Q: What does r²SCAN give for CaPtCuSi2 (space group I-4m2)?
A: The Ca-site V$_{zz}$ is -0.32 ×10²¹ V/m², the Ca quadrupolar asymmetry parameter η$_{Q}$ is 0.00, the absolute value of eQV_zz/h at the calcium nucleus is 0.320 MHz, the position of the highest-frequency peak in the calcium NQR spectrum is 0.069 MHz, the Cu-site V$_{zz}$ is 0.81 ×10²¹ V/m² and the Cu quadrupolar asymmetry parameter η$_{Q}$ is 0.00.